DFT results

We ran r2SCAN+rVV10 on As5P10Te50S35 glass (at.%) (remark: a learned potential made the glass; its conductivities tend to be high) and found that its Cahill minimum lattice thermal conductivity at room temperature is 0.27 W/(m K), its Cahill–Pohl κ_min(T → ∞) is 0.27 W/(m K), its longitudinal sound velocity is 2.30 km s⁻¹ and its shear sound velocity is 1.25 km s⁻¹. We ran r2SCAN+rVV10 on Ge34As26Te40 glass (at.%) (remark: a learned potential made the glass; its conductivities tend to be high) and found that its Cahill minimum lattice thermal conductivity at room temperature is 0.30 W/(m K), its Cahill–Pohl κ_min(T → ∞) is 0.31 W/(m K), its longitudinal sound velocity is 2.55 km s⁻¹ and its shear sound velocity is 1.41 km s⁻¹. We ran r2SCAN+rVV10 on Ge29Te71 glass (at.%) (remark: a learned potential made the glass; its conductivities tend to be high) and found that its Cahill minimum lattice thermal conductivity at room temperature is 0.24 W/(m K), its Cahill–Pohl κ_min(T → ∞) is 0.25 W/(m K), its longitudinal sound velocity is 2.23 km s⁻¹ and its shear sound velocity is 1.22 km s⁻¹. When (La2O3)0.58(Al2O3)0.42 glass is calculated with r2SCAN+rVV10 (remark: a learned potential made the glass), the Cahill minimum lattice thermal conductivity at room temperature is 0.82 W/(m K), the Cahill–Pohl κ_min(T → ∞) is 0.91 W/(m K), the longitudinal sound velocity is 4.93 km s⁻¹ and the shear sound velocity is 2.49 km s⁻¹. When Y0.7Al0.11Zr0.1Hf0.09O1.32N0.18 glass is calculated with r2SCAN+rVV10 (remark: a learned potential made the glass), the Cahill minimum lattice thermal conductivity at room temperature is 0.94 W/(m K), the Cahill–Pohl κ_min(T → ∞) is 1.1 W/(m K), the longitudinal sound velocity is 5.42 km s⁻¹ and the shear sound velocity is 2.85 km s⁻¹. When (Nb2O5)0.222(Ta2O5)0.044(TeO2)0.734 glass is calculated with r2SCAN+rVV10 (remark: a learned potential made the glass), the Cahill minimum lattice thermal conductivity at room temperature is 0.71 W/(m K), the Cahill–Pohl κ_min(T → ∞) is 0.75 W/(m K), the longitudinal sound velocity is 3.79 km s⁻¹ and the shear sound velocity is 2.18 km s⁻¹. We ran r2SCAN+rVV10 on amorphous Ge26Sn5Se69 (remark: a learned potential made the glass; its conductivities tend to be high) and found that its Cahill minimum lattice thermal conductivity at room temperature is 0.26 W/(m K), its Cahill–Pohl κ_min(T → ∞) is 0.27 W/(m K), its longitudinal sound velocity is 2.22 km s⁻¹ and its shear sound velocity is 1.22 km s⁻¹. When (SiO2)0.57(Al2O3)0.266(HfO2)0.165 glass is calculated with r2SCAN+rVV10 (remark: a learned potential made the glass), the Cahill minimum lattice thermal conductivity at room temperature is 1.1 W/(m K), the Cahill–Pohl κ_min(T → ∞) is 1.3 W/(m K), the longitudinal sound velocity is 5.78 km s⁻¹ and the shear sound velocity is 3.32 km s⁻¹. We ran r2SCAN+rVV10 on (In2O3)0.354(Ga2O3)0.185(ZnO)0.308(SnO2)0.154 glass (remark: a learned potential made the glass) and found that its Cahill minimum lattice thermal conductivity at room temperature is 0.92 W/(m K), its Cahill–Pohl κ_min(T → ∞) is 1.0 W/(m K), its longitudinal sound velocity is 5.01 km s⁻¹ and its shear sound velocity is 2.53 km s⁻¹. When Si0.69Mg0.23B0.08O1.6N0.08 glass is calculated with r2SCAN+rVV10 (remark: a learned potential made the glass), the Cahill minimum lattice thermal conductivity at room temperature is 1.1 W/(m K), the Cahill–Pohl κ_min(T → ∞) is 1.3 W/(m K), the longitudinal sound velocity is 5.96 km s⁻¹ and the shear sound velocity is 3.51 km s⁻¹. We ran r2SCAN+rVV10 on (Al2O3)0.693(TiO2)0.246(La2O3)0.061 glass (remark: a learned potential made the glass) and found that its Cahill minimum lattice thermal conductivity at room temperature is 1.3 W/(m K), its Cahill–Pohl κ_min(T → ∞) is 1.7 W/(m K), its longitudinal sound velocity is 7.41 km s⁻¹ and its shear sound velocity is 3.95 km s⁻¹. When (La2O3)0.562(SrO)0.438 glass is calculated with r2SCAN+rVV10 (remark: a learned potential made the glass), the Cahill minimum lattice thermal conductivity at room temperature is 0.64 W/(m K), the Cahill–Pohl κ_min(T → ∞) is 0.68 W/(m K), the longitudinal sound velocity is 4.17 km s⁻¹ and the shear sound velocity is 2.12 km s⁻¹. When (CaO)0.494(Al2O3)0.235(SiO2)0.272 glass is calculated with r2SCAN+rVV10 (remark: a learned potential made the glass), the Cahill minimum lattice thermal conductivity at room temperature is 1.1 W/(m K), the Cahill–Pohl κ_min(T → ∞) is 1.3 W/(m K), the longitudinal sound velocity is 6.25 km s⁻¹ and the shear sound velocity is 3.34 km s⁻¹. When amorphous Ge35Ga7Se58 is calculated with r2SCAN+rVV10 (remark: a learned potential made the glass; its conductivities tend to be high), the Cahill minimum lattice thermal conductivity at room temperature is 0.33 W/(m K), the Cahill–Pohl κ_min(T → ∞) is 0.33 W/(m K), the longitudinal sound velocity is 2.61 km s⁻¹ and the shear sound velocity is 1.45 km s⁻¹. When Hf0.51Al0.49O0.95N0.54 glass is calculated with r2SCAN+rVV10 (remark: a learned potential made the glass), the Cahill minimum lattice thermal conductivity at room temperature is 1.1 W/(m K), the Cahill–Pohl κ_min(T → ∞) is 1.3 W/(m K), the longitudinal sound velocity is 5.68 km s⁻¹ and the shear sound velocity is 3.03 km s⁻¹. We ran r2SCAN+rVV10 on SiO1.69N0.21 glass (remark: a learned potential made the glass; the cells have voids) and found that its Cahill minimum lattice thermal conductivity at room temperature is 1.1 W/(m K), its Cahill–Pohl κ_min(T → ∞) is 1.3 W/(m K), its longitudinal sound velocity is 6.46 km s⁻¹ and its shear sound velocity is 3.80 km s⁻¹. We ran r2SCAN+rVV10 on (Al2O3)0.69(La2O3)0.31 glass (remark: a learned potential made the glass) and found that its Cahill minimum lattice thermal conductivity at room temperature is 1.0 W/(m K), its Cahill–Pohl κ_min(T → ∞) is 1.2 W/(m K), its longitudinal sound velocity is 5.77 km s⁻¹ and its shear sound velocity is 3.11 km s⁻¹. We ran r2SCAN+rVV10 on amorphous Si79N11B10 at 2.330 g/cm³ (remark: a learned potential made the glass) and found that its Cahill minimum lattice thermal conductivity at room temperature is 1.1 W/(m K), its Cahill–Pohl κ_min(T → ∞) is 1.4 W/(m K), its longitudinal sound velocity is 7.93 km s⁻¹ and its shear sound velocity is 4.61 km s⁻¹. When (Bi2O3)0.504(WO3)0.496 glass is calculated with r2SCAN+rVV10 (remark: a learned potential made the glass; the cells have voids), the Cahill minimum lattice thermal conductivity at room temperature is 0.45 W/(m K), the Cahill–Pohl κ_min(T → ∞) is 0.46 W/(m K), the longitudinal sound velocity is 2.64 km s⁻¹ and the shear sound velocity is 1.44 km s⁻¹. When Ge9Se67S24 glass (at.%) is calculated with r2SCAN+rVV10 (remark: a learned potential made the glass; its conductivities tend to be high), the Cahill minimum lattice thermal conductivity at room temperature is 0.24 W/(m K), the Cahill–Pohl κ_min(T → ∞) is 0.25 W/(m K), the longitudinal sound velocity is 2.06 km s⁻¹ and the shear sound velocity is 1.11 km s⁻¹. When In17As29Se54 glass (at.%) is calculated with r2SCAN+rVV10 (remark: a learned potential made the glass; its conductivities tend to be high), the Cahill minimum lattice thermal conductivity at room temperature is 0.31 W/(m K), the Cahill–Pohl κ_min(T → ∞) is 0.31 W/(m K), the longitudinal sound velocity is 2.49 km s⁻¹ and the shear sound velocity is 1.35 km s⁻¹. We ran r2SCAN+rVV10 on (La2O3)0.242(HfO2)0.41(ZrO2)0.348 glass (remark: a learned potential made the glass) and found that its Cahill minimum lattice thermal conductivity at room temperature is 0.86 W/(m K), its Cahill–Pohl κ_min(T → ∞) is 0.95 W/(m K), its longitudinal sound velocity is 4.90 km s⁻¹ and its shear sound velocity is 2.51 km s⁻¹. When (Ta2O5)0.905(SiO2)0.095 glass is calculated with r2SCAN+rVV10 (remark: a learned potential made the glass), the Cahill minimum lattice thermal conductivity at room temperature is 0.74 W/(m K), the Cahill–Pohl κ_min(T → ∞) is 0.79 W/(m K), the longitudinal sound velocity is 3.86 km s⁻¹ and the shear sound velocity is 2.22 km s⁻¹. We ran r2SCAN+rVV10 on amorphous In70Si30 oxide (remark: a learned potential made the glass) and found that its Cahill minimum lattice thermal conductivity at room temperature is 0.90 W/(m K), its Cahill–Pohl κ_min(T → ∞) is 1.0 W/(m K), its longitudinal sound velocity is 4.97 km s⁻¹ and its shear sound velocity is 2.52 km s⁻¹.